First-principles data

## MgFeRhPd (F-43m, No. 216)
r2SCAN meta-GGA results
energy above hull: 96 meV/atom
cohesive energy: 4.36 eV/atom
states at Fermi level: 0.64 per eV per atom
unenhanced Sommerfeld coefficient: 6.04 mJ/(mol K²)
density: 8.43 g/cm³

## Ta3Rh2Ir (P4/mmm, No. 123)
r2SCAN meta-GGA results
energy above hull: 53 meV/atom
cohesive energy: 7.53 eV/atom
states at Fermi level: 0.71 per eV per atom
unenhanced Sommerfeld coefficient: 10.08 mJ/(mol K²)
density: 16.6 g/cm³
formation energy with spin-orbit coupling: -0.556 eV/atom